Calculated properties

Ni3Sb2 (nickel antimonide) [Ibam, #72] was studied in r²SCAN, where its energy above the hull (EAH) equals 84 meV/atom, its cohesive energy equals 3.93 eV/atom, its density of states at the Fermi energy equals 0.42 per eV per atom, its unenhanced Sommerfeld coefficient γ equals 4.95 mJ/(mol K²), its mass density equals 8.86 g cm⁻³ and its formation energy with SOC equals -0.116 eV/atom.